Q: What does HSE06 give for lutetium dicarbide (LuC2) [C2/m, #12]?
A: The volume of the conventional unit cell (Z = 4) is 148.7 Å³ and the volume per atom is 12.40 Å³.

Q: What does SG4 give for Sr2Ir3Au [R-3m]?
A: The volume of the conventional unit cell (hexagonal axes, 18 atoms) is 345.9 Å³.